Calculated properties

zinc-blende Si0.5Ge0.5, complex of a B-on-Si substitution and a Ga-on-Si substitution (BSi–GaSi), alloy with ordered site occupancy
functional: hybrid DFT (HSE06)
remark: B_Si–Ga_Si(-2) can rearrange into a lower defect
net magnetic moment of the defect with charge -2: 0 μB

ordered In0.5Al0.5P (No. 115)
functional: derived from HSE06, and from the study of doping limits (r2SCAN, against HSE06's band edges)
energy span from the hole-doping limit to the electron-doping limit: 2.69 eV